Calculated properties

amorphous Si-Al-B-O-N (cation ratio Si:Al:B = 82:11:7, N/(N+O) = 0.8) by r2SCAN with HSE06's shift (remark: a learned potential made the glass) -> theoretical Tauc bandgap E<sub>g</sub> 4.490 eV, refractive index n at λ = 633 nm 1.963
Y2RuPdC (P4/mmm) by r2SCAN meta-GGA -> real dielectric function ε<sub>1</sub>(633 nm) -2.7, optical dielectric constant (imaginary part, 633 nm) 10